{"compound": "MnInCu2Se4", "space_group": "I-42m", "method": "r²SCAN", "unit cell volume [Å³]": 374.4, "number of atoms in the cell": 16}
{"compound": "SnGe3", "space_group": "R3m", "method": "GGA-PBE", "volume of the conventional unit cell (hexagonal axes) [Å³]": 323.4, "number of formula units Z": 3}
{"compound": "α-MgH2", "method": "GGA-PBEsol", "cell volume V [Å³]": 60.24, "number of atoms in the cell": 6}
{"compound": "Ba4Bi3F17", "space_group": "P1", "method": "r²SCAN", "unit cell volume (Z = 2) [Å³]": 756.5}
{"compound": "LiCu3O3", "space_group": "P4/nmm", "method": "r²SCAN", "volume of the unit cell (14 atoms) [Å³]": 138.7, "volume per atom [Å³]": 9.910}
{"compound": "NbTaTi", "space_group": "Fmm2", "method": "r²SCAN", "cell volume V [Å³]": 213.4, "number of formula units Z": 4}
{"compound": "Y2BaSeS2", "space_group": "C2/m", "method": "SevenNet-l3i5 (machine-learned potential)", "unit-cell volume [Å³]": 611.2, "number of atoms in the cell": 24, "volume per atom [Å³]": 25.46}
{"compound": "TaTiSi", "space_group": "P4/nmm", "method": "PET-OMAD-S (machine-learned potential)", "unit cell volume [Å³]": 97.59, "number of atoms in the cell": 6}
{"compound": "PbScBa6O2", "space_group": "I4/mmm", "method": "GGA-PBEsol", "volume of the unit cell (Z = 2) [Å³]": 637.0}
{"compound": "ZrSc2O", "space_group": "P63/mmc", "method": "GGA-PBEsol", "unit-cell volume [Å³]": 134.4, "number of formula units Z": 2}
{"compound": "GaZn3Pt4", "space_group": "Fmmm", "method": "GGA-PBEsol", "conventional cell volume [Å³]": 450.9, "number of formula units Z": 4}
{"compound": "Pd2Sc3", "space_group": "P4/mmm", "method": "r²SCAN", "conventional cell volume [Å³]": 193.6, "number of atoms in the cell": 10, "volume per atom [Å³]": 19.36}
{"compound": "Ni4HfMg3", "space_group": "P4/mmm", "method": "r²SCAN", "volume of the conventional unit cell (Z = 1) [Å³]": 116.2, "volume per atom [Å³]": 14.52}
{"compound": "Y2O2Se", "space_group": "I4/mmm", "method": "r²SCAN", "unit cell volume (10 atoms) [Å³]": 176.3}
{"compound": "GaNi9Ge2", "space_group": "P4/mmm", "method": "GGA-PBEsol", "cell volume V (Z = 1) [Å³]": 131.6}
{"compound": "AuK2RbO", "space_group": "I212121", "method": "r²SCAN", "cell volume V [Å³]": 601.2, "number of atoms in the cell": 20, "volume per atom [Å³]": 30.06}
{"compound": "orthorhombic PbF2", "method": "r2SCAN+SOC", "cell volume [Å³]": 192.2, "number of formula units Z": 4}
{"compound": "RhSrCsH6", "space_group": "F-43m", "method": "r²SCAN", "volume of the unit cell [Å³]": 547.6, "number of formula units Z": 4, "volume per atom [Å³]": 15.21}
{"compound": "HgMg4S5", "space_group": "R-3m", "method": "r²SCAN", "conventional cell volume (hexagonal axes) [Å³]": 549.8, "number of formula units Z": 3}
{"compound": "FeNaRb2F6", "space_group": "Fm-3m", "method": "GGA-PBEsol", "cell volume V [Å³]": 599.7, "number of formula units Z": 4}
{"compound": "scheelite-type VLuO4", "space_group": "I41/a", "method": "PET-OMAD-S (machine-learned potential)", "unit-cell volume [Å³]": 271.5, "number of atoms in the cell": 24}
{"compound": "HgInTeCl3", "space_group": "P21/m", "method": "optB86b-vdW", "volume of the unit cell (Z = 2) [Å³]": 343.6}
{"compound": "IrNpP", "space_group": "I41md", "method": "r²SCAN", "volume of the conventional unit cell [Å³]": 229.8, "number of atoms in the cell": 12}
{"compound": "ZnMn3C", "space_group": "Pm-3m", "method": "r²SCAN", "volume of the conventional unit cell (Z = 1) [Å³]": 62.60}
{"compound": "In2Ni2BiSb", "space_group": "P-4m2", "method": "HSEsol", "unit cell volume (Z = 1) [Å³]": 120.1}
{"compound": "TiBa3S5", "space_group": "P63/mcm", "method": "r2SCAN+rVV10", "cell volume (18 atoms) [Å³]": 440.5}
{"compound": "B1 GaN", "method": "CHGNet 0.3.0 (machine-learned potential)", "unit-cell volume (8 atoms) [Å³]": 78.24, "volume per atom [Å³]": 9.780}
{"compound": "La2CuGeAl6", "space_group": "P4mm", "method": "PET-OMat-S (machine-learned potential)", "unit-cell volume (Z = 1) [Å³]": 203.1}
{"compound": "W6Si3C2N", "space_group": "P2", "method": "HSE", "unit cell volume (12 atoms) [Å³]": 154.5, "volume per atom [Å³]": 12.87}
{"compound": "PtNi5", "space_group": "P-3m1", "method": "r²SCAN", "unit-cell volume (6 atoms) [Å³]": 70.04}
{"compound": "CuPTe3", "space_group": "P42/mnm", "method": "r²SCAN", "unit-cell volume (Z = 4) [Å³]": 556.6}
{"compound": "VErS4", "space_group": "I41/amd", "method": "r²SCAN", "cell volume (24 atoms) [Å³]": 571.0}